{"compound": "B33 NiZr", "method": "r²SCAN", "interband part of Im ε(ω) at a photon energy of 0.5 eV": 64, "interband part of Im ε(ω) at a photon energy of 0.75 eV": 55, "interband part of Im ε(ω) at a photon energy of 1 eV": 43, "interband part of Im ε(ω) at a photon energy of 1.25 eV": 36, "interband part of Im ε(ω) at a photon energy of 1.5 eV": 25, "interband part of Im ε(ω) at a photon energy of 2 eV": 21}
{"compound": "InSe", "space_group": "C2/m", "method": "r²SCAN+rVV10 and r²SCAN", "Fröhlich coupling constant α for electrons": 0.654, "conduction-band polaron binding energy [meV]": 15, "electron polaron effective mass [m₀]": 0.27, "hole Fröhlich parameter αh": 1.11, "hole polaron binding energy [meV]": 26, "polaronic hole mass [m₀]": 0.54}
{"compound": "filled skutterudite EuRu₄Sb₁₂", "method": "PBE0", "Eu spin moment [μB]": 6.97}
{"compound": "Sn₂TiW", "space_group": "P4/n", "method": "r²SCAN", "largest atomic magnetic moment [μB]": 0.65, "μ_0M_s [T]": 0.00, "absolute value of the spin polarization at EF [%]": 0.00}
{"compound": "CsB3O5", "space_group": "P212121", "system": "holes", "method": "HSE06+SOC", "remark": "The holes are so heavy that they may hop rather than move in bands, which the calculation assumes", "thermopower at 900 K for a doping level of 1e+18 cm⁻³ [μV K⁻¹]": 845, "thermopower at 900 K for a doping level of 1e+19 cm⁻³ [μV K⁻¹]": 647, "thermopower at 900 K for a doping level of 1e+20 cm⁻³ [μV K⁻¹]": 448, "thermopower at 900 K for a doping level of 1e+21 cm⁻³ [μV K⁻¹]": 249}
{"compound": "Se₂Si", "space_group": "P2₁/c", "method": "r²SCAN+rVV10", "theoretical Eg [eV]": 2.54, "expt.": "Se2Si (phase not stated): band gap = 2.4 eV"}
{"compound": "Co₇Ir₃", "space_group": "C2/m", "method": "r²SCAN+SOC", "anisotropy constant K [MJ/m³]": 11.4, "magnetic anisotropy ΔE [meV per magnetic atom]": 1.2, "anisotropy field [T]": 18, "κ (magnetic hardness)": 2.42, "upper limit of the energy product [kJ/m³]": 490, "magnetization due to electron spin [T]": 1.57}
{"compound": "PtU", "space_group": "Cmcm", "method": "PBEsol+SOC", "remark": "doubtful", "DOS near EF (about ±0.2 eV) [states/eV per atom]": 2.437}